At the PBE+D3(BJ) level, Sn2GeSe6 [C2/m, No. 12] shows a volume of the unit cell of 439.3 Å³, a number of atoms in the cell of 18 and a volume per atom of 24.41 Å³.

At the r2SCAN+SOC level, CuTi2Sb2P [Cm] shows a volume of the unit cell (Z = 4) of 436.1 Å³.

At the rev-vdW-DF2 level, SnBrCl [Pnma, No. 62] shows a volume of the unit cell of 339.4 Å³, a number of formula units Z of 4 and a volume per atom of 28.28 Å³.

At the r²SCAN level, In2S3 [R3m] shows a volume of the unit cell (hexagonal axes, Z = 3) of 371.7 Å³.

According to RPBE, rhombohedral FeF3 (remark: not the ground state) has a volume of the unit cell (hexagonal axes) of 305.8 Å³ and a number of atoms in the cell of 24.

At the PET-OMat-S (machine-learned potential) level, Ni3Sn-type ZrNi3 shows a volume of the unit cell (Z = 2) of 104.6 Å³.

At the PBEsol level, Y6PbGe3Si4 [P1, No. 1] shows a volume of the unit cell (14 atoms) of 299.3 Å³.

According to r²SCAN, MgHfAl [Cmcm] has a volume of the unit cell of 3128 Å³ and a number of atoms in the cell of 156.

At the MACE-MPA-0 (machine-learned potential) level, zinc-blende GaAs [F-43m, No. 216] shows a volume of the unit cell of 189.0 Å³ and a number of atoms in the cell of 8.

According to r²SCAN, AuBSe2 [I-42d, No. 122] has a volume of the unit cell of 303.6 Å³ and a number of atoms in the cell of 16.

According to HSE06, Pd7Se [Fm-3m] has a volume of the unit cell (Z = 4) of 488.0 Å³.

At the PBEsol level, Al4N3P [P-43m, No. 215] shows a volume of the unit cell of 100.9 Å³ and a number of atoms in the cell of 8.

At the LDA level, B33 ZrNi [Cmcm] shows a volume of the unit cell of 125.1 Å³ and a number of atoms in the cell of 8.

According to PBEsol, the Ti-Ta-Mo compound TiTa2Mo [Fm-3m, No. 225] has a volume of the unit cell of 265.1 Å³ and a number of atoms in the cell of 16.

At the r2SCAN+rVV10 level, MgAu2GeSe4 [I-4] shows a volume of the unit cell of 400.6 Å³ and a number of atoms in the cell of 16.

According to SevenNet-0 (machine-learned potential), Ga3Al2AsSb4 [Imm2, No. 44] has a volume of the unit cell of 574.7 Å³ and a number of formula units Z of 2.

According to MACE-MPA-0 (machine-learned potential), Al4PAs3 [Amm2] has a volume of the unit cell of 362.5 Å³, a number of formula units Z of 2 and a volume per atom of 22.66 Å³.

According to PBE+U, GdCo12C6 (gadolinium cobalt carbide) [R-3m, No. 166] has a volume of the unit cell (hexagonal axes, 57 atoms) of 543.8 Å³.

According to vdW-DF2, GdScO3 (gadolinium scandium oxide) [Pnma, No. 62] has a volume of the unit cell of 266.8 Å³ and a number of formula units Z of 4.

According to HSE06+D3, Rb2Ca2Mg3(CO3)6 [R-3] has a volume of the unit cell (hexagonal axes) of 1057 Å³ and a number of formula units Z of 3.

According to LDA, AlBN2 [P-6m2, No. 187] has a volume of the unit cell of 47.62 Å³ and a number of atoms in the cell of 4.

According to r2SCAN+rVV10, AlZr3Si2Te3 [Pmmn] has a volume of the unit cell of 385.0 Å³ and a number of formula units Z of 2.

According to r²SCAN, MgZnTl2F6 (magnesium zinc thallium fluoride) [Fm-3m, No. 225] has a volume of the unit cell of 551.3 Å³, a number of formula units Z of 4 and a volume per atom of 13.78 Å³.

According to PBE, TiCrV2O8 (titanium chromium vanadium oxide) [C2/m, No. 12] has a volume of the unit cell of 291.4 Å³ and a number of formula units Z of 2.

According to PBEsol, the Rh-Pt-Al compound Rh3PtAl4 [R-3m, No. 166] has a volume of the unit cell (hexagonal axes, 24 atoms) of 325.1 Å³.

According to r2SCAN+rVV10, NaLi2Mg6Ga3Te12 [I-42m, No. 121] has a volume of the unit cell of 1550 Å³ and a number of formula units Z of 2.

At the rVV10 level, HgGe2Br6 [P-3m1, No. 164] shows a volume of the unit cell of 270.9 Å³ and a number of formula units Z of 1.

At the rev-vdW-DF2 level, TiTaSeTe3 [P3m1] shows a volume of the unit cell (Z = 1) of 155.5 Å³ and a volume per atom of 25.92 Å³.

At the SevenNet-l3i5 (machine-learned potential) level, ordered Hf0.5Ti0.5Zn [P4/mmm, No. 123] (remark: doubtful: it relaxed to a cell whose proportions differ from the given one's by over 8%) shows a volume of the unit cell (4 atoms) of 68.16 Å³.

According to HSE12s+SOC, SrCu2Te2 [I4/mmm] has a volume of the unit cell (Z = 2) of 249.8 Å³.

According to PBEsol, KCoGaF6 (potassium cobalt gallium fluoride) [P312, No. 149] has a volume of the unit cell (Z = 1) of 136.9 Å³.

According to PBE, Si5C3Ge2 [Imm2, No. 44] has a volume of the unit cell (20 atoms) of 299.2 Å³.